DFT results

r2SCAN with HSE06 band edges gives Zn vacancy in Sr9Cu2Zn4O14 (space group C2/m) (site 4i at 0.39 0 0.8, in the growth that favours it most) (remark: further charges may be stable) a defect formation energy at the valence band maximum (q = +2) of 3.53 eV, a defect formation energy at the valence band maximum (q = +1) of 4.68 eV, a defect formation energy at the valence band maximum (q = 0) of 4.72 eV, a defect formation energy at the valence band maximum (q = -1) of 5.02 eV and a defect formation energy at the valence band maximum (q = -2) of 5.93 eV.
r2SCAN with HSE06 band edges gives a copper-site vacancy in NaCuTiS3 (space group Pnma) (at the chemical potential limit most favorable to the defect) (remark: further charges may be stable) a defect formation energy at the valence band maximum (q = 0) of 0.21 eV and a defect formation energy at the valence band maximum (q = -1) of 0.55 eV.
r2SCAN+rVV10 with HSE06 band edges gives interstitial Se in Cd4TeSe3 (space group Pmm2) (in the growth that favours it most) (remark: further charges may be stable) a defect formation energy at the valence band maximum (q = +2) of 1.32 eV, a defect formation energy at the valence band maximum (q = +1) of 1.65 eV, a defect formation energy at the valence band maximum (q = 0) of 1.94 eV and a defect formation energy at the valence band maximum (q = -1) of 4.08 eV.
r2SCAN+rVV10 with HSE06 band edges gives Se vacancy in rock-salt PbSe (space group Fm-3m) (in the growth that favours it most) (remark: further charges may be stable) a defect formation energy at the valence band maximum (q = +2) of 0.26 eV, a defect formation energy at the valence band maximum (q = +1) of 0.65 eV and a defect formation energy at the valence band maximum (q = 0) of 1.05 eV.
r2SCAN with HSE06 band edges gives an yttrium atom occupying a silicon lattice site in alpha-Si3N4 (Wyckoff position 6c at (0.08, 0.51, 0), growth conditions giving the defect its lowest formation energy) a defect formation energy at the valence band maximum (q = +3) of 3.77 eV, a defect formation energy at the valence band maximum (q = +2) of 3.78 eV, a defect formation energy at the valence band maximum (q = 0) of 4.36 eV and a defect formation energy at the valence band maximum (q = -1) of 6.14 eV.
r2SCAN+rVV10 with HSE06 band edges gives a zinc-site vacancy in Zn3In2Se6 (space group R3) (at the chemical potential limit most favorable to the defect) a defect formation energy at the valence band maximum (q = +3) of 1.92 eV, a defect formation energy at the valence band maximum (q = +2) of 1.50 eV, a defect formation energy at the valence band maximum (q = 0) of 1.32 eV, a defect formation energy at the valence band maximum (q = -1) of 2.15 eV and a defect formation energy at the valence band maximum (q = -2) of 3.45 eV.
r2SCAN with HSE06 band edges predicts that a fluorine atom occupying an oxygen lattice site in Ca2LaNbO6 (space group R3) (Wyckoff position 9b at (0.07, 0.67, 0.28), most favourable chemical potential limit for the defect) (remark: further charges may be stable) has a defect formation energy at the valence band maximum (q = +1) of -3.21 eV and a defect formation energy at the valence band maximum (q = 0) of 1.05 eV.
r2SCAN with HSE06 band edges gives La vacancy in delafossite LaCuO2 (space group R-3m) (in the growth that favours it most) a defect formation energy at the valence band maximum (q = -3) of 8.23 eV.
r2SCAN+rVV10 with HSE06 band edges gives a selenium-site vacancy in W3Se4S2 (space group P-6m2) (2g (0, 0, 0.4), in the defect's most favourable growth limit) (remark: The perfect crystal gains by a distortion that a defect or a carrier set off in another calculation, so it is probably unstable at 0 K, and these numbers are for the undistorted form) a defect formation energy at the valence band maximum (q = 0) of 1.93 eV, a defect formation energy at the valence band maximum (q = -1) of 3.26 eV and a defect formation energy at the valence band maximum (q = -2) of 4.68 eV.
r2SCAN+rVV10 with HSE06 band edges gives a silver-site vacancy in AgCuAl2Te4 (space group I-42m) (at the chemical potential limit most favorable to the defect) a defect formation energy at the valence band maximum (q = 0) of 0.41 eV and a defect formation energy at the valence band maximum (q = -1) of 0.48 eV.
r2SCAN+rVV10 with HSE06 band edges predicts that the selenium self-interstitial in InAsSe3 (space group C2/m) (at the chemical potential limit most favorable to the defect) (remark: further charges may be stable) has a defect formation energy at the valence band maximum (q = 0) of -0.03 eV and a defect formation energy at the valence band maximum (q = -2) of 1.46 eV.
r2SCAN+rVV10 with HSE06 band edges gives S on O's site in Sn2O3 (space group R-3) (in the growth that favours it most) a defect formation energy at the valence band maximum (q = 0) of 0.57 eV, a defect formation energy at the valence band maximum (q = -1) of 3.61 eV, a defect formation energy at the valence band maximum (q = -2) of 5.71 eV, a defect formation energy at the valence band maximum (q = -3) of 9.04 eV and a defect formation energy at the valence band maximum (q = -4) of 12.43 eV.
r2SCAN with HSE06 band edges predicts that O vacancy in Li2W2O7 (space group P-1) (site 2i at 0.08 0.71 0.87, in the growth that favours it most) has a defect formation energy at the valence band maximum (q = +2) of -4.19 eV, a defect formation energy at the valence band maximum (q = +1) of -0.90 eV and a defect formation energy at the valence band maximum (q = 0) of 3.44 eV.
r2SCAN with HSE06 band edges gives an oxygen atom occupying an arsenic lattice site in ZnAs (space group Pbca) (at the chemical potential limit most favorable to the defect) a defect formation energy at the valence band maximum (q = +1) of 2.12 eV and a defect formation energy at the valence band maximum (q = -1) of 2.66 eV.
r2SCAN with HSE06 band edges predicts that a magnesium atom occupying an yttrium lattice site in Y2Mo3O12 (space group P-421m) (at the chemical potential limit most favorable to the defect) has a defect formation energy at the valence band maximum (q = +1) of 1.83 eV, a defect formation energy at the valence band maximum (q = 0) of 2.65 eV and a defect formation energy at the valence band maximum (q = -1) of 4.04 eV.
r2SCAN+rVV10 with HSE06 band edges gives a fluorine atom occupying a sulfur lattice site in P-phase Cu2MoS4 (at the chemical potential limit most favorable to the defect) a defect formation energy at the valence band maximum (q = +1) of 0.54 eV, a defect formation energy at the valence band maximum (q = 0) of 1.51 eV and a defect formation energy at the valence band maximum (q = -1) of 3.52 eV.
r2SCAN+rVV10 with HSE06 band edges predicts that a sulfur atom occupying a chlorine lattice site in CsAgCl2 (space group Cmcm) (Wyckoff position 4c at (0, 0.72, 0.25), growth conditions giving the defect its lowest formation energy) (remark: further charges may be stable) has a defect formation energy at the valence band maximum (q = 0) of 0.68 eV and a defect formation energy at the valence band maximum (q = -1) of 2.26 eV.
r2SCAN with HSE06 band edges gives a silicon atom occupying a gallium lattice site in SrGa2O4 (space group P21/c) (4e site at (0.22, 0.56, 0.37), most favorable growth conditions for the defect) (remark: further charges may be stable) a defect formation energy at the valence band maximum (q = +1) of -3.22 eV and a defect formation energy at the valence band maximum (q = -1) of 7.25 eV.
r2SCAN with HSE06 band edges gives scandium on the indium site in Sc3InS6 (space group R3) (at the chemical potential limit most favorable to the defect) (remark: further charges may be stable) a defect formation energy at the valence band maximum (q = +2) of -0.29 eV and a defect formation energy at the valence band maximum (q = 0) of -0.10 eV.
r2SCAN with HSE06 band edges predicts that a magnesium atom occupying an yttrium lattice site in Y3Cu3Sb4 (space group I-43d) (at the chemical potential limit most favorable to the defect) has a defect formation energy at the valence band maximum (q = 0) of 0.94 eV and a defect formation energy at the valence band maximum (q = -1) of 0.95 eV.
r2SCAN with HSE06 band edges predicts that Nb on Si's site in BeSiAsP (space group Cc) (in the growth that favours it most) has a defect formation energy at the valence band maximum (q = +1) of 2.20 eV, a defect formation energy at the valence band maximum (q = 0) of 2.65 eV, a defect formation energy at the valence band maximum (q = -1) of 3.92 eV and a defect formation energy at the valence band maximum (q = -2) of 6.44 eV.
r2SCAN with HSE06 band edges predicts that a nitrogen atom occupying an oxygen lattice site in ordered PbZr0.75Ti0.25O3 (space group P1) (under growth conditions most conducive to the defect, on the 1a site at (0.03, 0.38, 0.02)) (remark: further charges may be stable) has a defect formation energy at the valence band maximum (q = +3) of -0.30 eV, a defect formation energy at the valence band maximum (q = +2) of 0.92 eV, a defect formation energy at the valence band maximum (q = +1) of 2.49 eV, a defect formation energy at the valence band maximum (q = 0) of 3.47 eV and a defect formation energy at the valence band maximum (q = -1) of 4.55 eV.
r2SCAN with HSE06 band edges gives a zinc-site vacancy in Ca3Zn3Te2O12 garnet (at the chemical potential limit most favorable to the defect) a defect formation energy at the valence band maximum (q = +4) of 0.74 eV, a defect formation energy at the valence band maximum (q = +2) of 1.59 eV, a defect formation energy at the valence band maximum (q = +1) of 2.83 eV, a defect formation energy at the valence band maximum (q = -1) of 5.37 eV and a defect formation energy at the valence band maximum (q = -2) of 7.37 eV.
r2SCAN+rVV10 with HSE06 band edges predicts that Br on Se's site in BaB2Se4 (space group Cc) (site 4a at 0.1 0.22 0.53, in the growth that favours it most) has a defect formation energy at the valence band maximum (q = +1) of 0.13 eV, a defect formation energy at the valence band maximum (q = 0) of 2.29 eV and a defect formation energy at the valence band maximum (q = -1) of 5.05 eV.
r2SCAN+rVV10 with HSE06 band edges gives a fluorine atom occupying an oxygen lattice site in Se2O5 (space group P21/c) (4e (0.21, 0.61, 0.88), μi from equilibrium with the host's decomposition phases) (remark: further charges may be stable) a defect formation energy at the valence band maximum (q = +1) of -1.24 eV and a defect formation energy at the valence band maximum (q = -1) of 2.62 eV.
r2SCAN with HSE06 band edges gives a fluorine atom occupying an oxygen lattice site in Y3ScO6 (space group Ia-3) (at the chemical potential limit most favorable to the defect) a defect formation energy at the valence band maximum (q = +1) of -4.27 eV.
r2SCAN with HSE06 band edges gives F on O's site in YBS3O12 (space group C2/c) (site 8f at 0.02 0.11 0.12, in the growth that favours it most) a defect formation energy at the valence band maximum (q = +1) of -1.74 eV, a defect formation energy at the valence band maximum (q = 0) of 1.48 eV and a defect formation energy at the valence band maximum (q = -1) of 4.85 eV.
r2SCAN with HSE06 band edges gives a germanium-site vacancy in post-perovskite MgGeO3 (at the chemical potential limit most favorable to the defect) (remark: further charges may be stable) a defect formation energy at the valence band maximum (q = 0) of 6.39 eV, a defect formation energy at the valence band maximum (q = -1) of 8.34 eV, a defect formation energy at the valence band maximum (q = -2) of 10.37 eV, a defect formation energy at the valence band maximum (q = -3) of 11.39 eV and a defect formation energy at the valence band maximum (q = -4) of 13.87 eV.
r2SCAN with HSE06 band edges gives a chlorine atom occupying an oxygen lattice site in RbTmO2 (space group R-3m) (at the chemical potential limit most favorable to the defect) (remark: further charges may be stable) a defect formation energy at the valence band maximum (q = 0) of 4.60 eV.
r2SCAN+rVV10 with HSE06 band edges gives an interstitial hydrogen atom in ordered InAs0.5P0.5 (space group P-4m2) (at the chemical potential limit most favorable to the defect) a defect formation energy at the valence band maximum (q = +1) of 0.92 eV, a defect formation energy at the valence band maximum (q = 0) of 1.80 eV and a defect formation energy at the valence band maximum (q = -1) of 2.92 eV.
r2SCAN with HSE06 band edges gives the sulfur self-interstitial in MgS (space group R3m) (at the chemical potential limit most favorable to the defect) a defect formation energy at the valence band maximum (q = -2) of 7.93 eV.
r2SCAN with HSE06 band edges predicts that N on S's site in KAuS5 (space group Ibam) (site 8j at 0.07 0.16 0, in the growth that favours it most) has a defect formation energy at the valence band maximum (q = +1) of 1.86 eV, a defect formation energy at the valence band maximum (q = 0) of 2.83 eV and a defect formation energy at the valence band maximum (q = -1) of 4.41 eV.